First-principles data

With PBEsol, harmonic, we obtain for tetragonal Fe2TbC2 in No. 139 a ratio of the lowest phonon gap's upper edge to its lower (1 if there is no gap) by PBEsol of 1.07, a zero-point energy by PBEsol of 65.5 meV per atom and a vibrational entropy at 298 K by PBEsol of 100.0 J/(mol K). Calculations on cubic Ag in No. 225 with PET-OMAD-S (machine-learned potential) yield a mean linear thermal expansion coefficient at 300 K of 16.89 10⁻⁶/K, a mean Grüneisen parameter at 300 K of 2.350, a heat capacity at constant pressure at 300 K of 25.11 J/(mol K) and an entropy at 298.15 K of 40.64 J/(mol K). Measurements on Ag (Fm-3m) find a linear thermal expansion coefficient of 19.1 10⁻⁶/K (99.95 wt% min purity), a Grüneisen parameter of 2.36, a heat capacity of 6 cal/(mol K) (293 K, Cp) and a standard entropy of 42.55 J/(mol K) (native silver, 298 K).